Calculated properties

Crystal	Symmetry	System	Method	Result
GdOsIrSi$_2$	#119	-	r2SCAN meta-GGA	Ir 5d orbital occupancy per atom 8.1; centroid of the occupied Ir 5d PDOS (E$_F$ = 0) -3.55 eV; Si 3p orbital occupancy per atom 2.8; centroid of the occupied Si 3p PDOS (E$_F$ = 0) -4.24 eV
Ag$_2$AlSnS$_4$	#82	-	r2SCAN meta-GGA	volume magnetization μ$_{0M}$ 0.057 T; spin polarization P at the Fermi energy 40 %
SnZnTe2	P3m1	-	r2SCAN meta-GGA	effective mass of electrons 0.30 m0
Ti$_2$NbNi$_2$	#127	-	r2SCAN meta-GGA	unscreened free-electron (Drude) plasma energy 3.17 eV; smallest principal Drude plasma energy ħω_p 2.27 eV; ħω of the lowest plasmon 16.24 eV; percentage of solar radiation absorbed by an opaque slab 37 %; visible light transmittance of a 10 nm film 19 %; hyperbolic bandwidth 0.00 eV
Pd6GaSe2	I4mm	-	r2SCAN meta-GGA	heat of formation -0.4 eV per atom
SrMg2Al	Cmcm	-	r2SCAN meta-GGA	hyperbolic bandwidth 0.00 eV; mean imaginary part of the interband dielectric function from 800 to 2500 nm 27
MnCo5Ge3	P63/mcm	-	r2SCAN meta-GGA	volume magnetization μ$_{0M}$ 0.57 T; spin polarization P at the Fermi energy -10 %
33R-silicon carbide	#160	(0001) biaxial strain, ε = +3%	DFT (PBEsol)	energy relative to the unstrained structure 32.37 meV per atom; average in-plane stress (tensile positive) 15.77 GPa
CuCdPt$_2$O$_6$	#65	temperature: 300	Boltzmann equation in PET-MAD, on a structure that the potential relaxed and DFT didn't	proportion of lattice thermal conductivity due to interband phonon tunnelling at 300 K (Boltzmann transport, machine-learned interatomic potential) 0.62 %; four-phonon scattering fraction for heat-carrying phonons at 300 K (BTE, MLIP) 9.4 %; thermal-conductivity-weighted median phonon mean free path at 300 K from the BTE with a machine-learning interatomic potential 99.4 nm; lattice thermal conductivity along the a axis at 300 K from the Boltzmann transport equation with a machine learning interatomic potential 25.87 W/mK; lattice thermal conductivity along the b axis at 300 K from the Boltzmann transport equation with a machine-learning potential 17.16 W/mK; lattice contribution to the c-axis thermal conductivity at 300 K from Boltzmann transport theory with a machine learning potential (MLP) 43.34 W/mK
columbite-type nickel metavanadate	#60	calculated at 300 K	r²SCAN+U	lattice heat conductivity 6.1 W/mK; lattice thermal conductivity without isotope scattering 6.1 W/mK; κ$_{lat}$ (grain size 100 nm) 4.5 W/mK; thermal diffusivity of the lattice 2.0 mm²/s; isochoric volumetric heat capacity 3.04 MJ/(m³ K); heat-capacity-weighted anharmonic linewidth-to-frequency ratio in percent 2.0
NbW$_4$S$_{10}$	#8	-	HSE12s	calculated energy gap 0.0 eV
tetragonal zircon BiVO4	I41/amd	-	mTASK	calculated smallest direct gap 3.350 eV
BaNiO2	Cmcm	-	r2SCAN meta-GGA	heat of formation -2.1 eV per atom
ScB$_3$O$_6$	#5	-	HSE06 hybrid DFT	calculated E$_g$ (direct) 6.54 eV; crystal density 2.49 g cm⁻³; decomposition energy (negative if stable) 18 meV per atom
Mn$_7$S$_3$Te$_4$	#44	in the Zn$_7$S$_3$Te$_4$ lattice	DFT (PBEsol)	DOS near E$_F$ (about ±0.4 eV) 0.783 states/eV per atom; spin polarization near the Fermi level -29.78 %; maximum spin magnetic moment on a single atom 4.146 μB
Ag$_4$SnSb	#123	(110)-plane biaxial strain: +1.5%, cell clamped out of plane	DFT (PBEsol)	lowest q = 0 optical phonon frequency ν$_{opt}$ (minus sign if imaginary) 41.25 cm-1
DyScSb	#129	-	r²SCAN+rVV10	density of states at the Fermi level 0.63 per eV per atom
Ba2ScAlTe5	Cmc21	-	r²SCAN+rVV10	dE_g/dP -96.7 meV/GPa; calculated bandgap volume deformation potential α$_V$ 3.17 eV; calculated volume deformation potential of the minimum direct band gap 2.56 eV; bulk modulus −V(∂P/∂V) 32.8 GPa
ScNbP	Pnma	-	r2SCAN meta-GGA	volume-normalized absorption cross section of a small nanosphere in water (400–700 nm) 13 μm²/μm³; volume-normalized absorption cross section of a small nanosphere in water (700–1350 nm) 4.3 μm²/μm³
Ge$_3$Si$_{13}$	#1	-	r2SCAN meta-GGA	largest linear electro-optic coefficient 0.02 pm/V; maximum electro-optic figure of merit n³r 0.90 pm/V; maximum n³r/ε with ε along the applied field 0.07 pm/V
Sc$_4$Pt$_3$Zn	#166	-	r2SCAN meta-GGA	bulk elastic modulus 130 GPa
Hg2Zn3S3Te2	R3m	-	r²SCAN+SOC	calculated energy gap 0.0 eV
KInBr3	P-3	-	r²SCAN+rVV10 shifted to the HSE06 gap	real part of the refractive index at 589 nm with the electric field perpendicular to c 1.94; n$_c$(589 nm) 2.08
I-42d CuAlS$_2$ (101) deposited on P6$_3$mc ZnO (11-20)	-	-	r²SCAN+rVV10 with HSE06 band edges	E$_v$(film) - E$_v$(substrate) 1.19 eV; E$_c$(film) - E$_c$(substrate) 1.80 eV